{"formula": "Cu2MgSr2", "sg": "Immm", "xc": "DFT-r2SCAN", "density of states at the Fermi level [per eV per atom]": 0.56}
{"formula": "NbHfCa2As4", "sg": "P2/m", "xc": "DFT-r2SCAN", "density of states at the Fermi level [per eV per atom]": 0.38}
{"formula": "Al4InRhY", "sg": "P4/mmm", "xc": "DFT-r2SCAN", "density of states at the Fermi level [per eV per atom]": 0.25}
{"formula": "Sc2ZnIn", "sg": "P4/mmm", "xc": "DFT-r2SCAN", "density of states at the Fermi level [per eV per atom]": 0.72}
{"formula": "AlNi8Y3", "sg": "R3m", "xc": "DFT-r2SCAN", "density of states at the Fermi level [per eV per atom]": 0.74}
{"formula": "IrLiGe", "sg": "P4/nmm", "xc": "DFT-r2SCAN", "density of states at the Fermi level [per eV per atom]": 0.21}
{"formula": "Ga4NbMg2", "sg": "I4/mmm", "xc": "DFT-r2SCAN", "density of states at the Fermi level [per eV per atom]": 0.36}
{"formula": "NiBr3", "sg": "R-3", "xc": "r²SCAN+U+rVV10", "density of states at the Fermi level [per eV per atom]": 0.93}
{"formula": "Ga2Fe2CaC", "sg": "P4/mmm", "xc": "DFT-r2SCAN", "density of states at the Fermi level [per eV per atom]": 0.28}
{"formula": "Ca2CuAu", "sg": "P21/m", "xc": "DFT-r2SCAN", "density of states at the Fermi level [per eV per atom]": 0.55}
{"formula": "Ti4Ru5Ge", "sg": "P4/mmm", "xc": "DFT-r2SCAN", "density of states at the Fermi level [per eV per atom]": 0.16}
{"formula": "Bi2CoZr6", "sg": "P-62m", "xc": "DFT-r2SCAN", "density of states at the Fermi level [per eV per atom]": 0.66}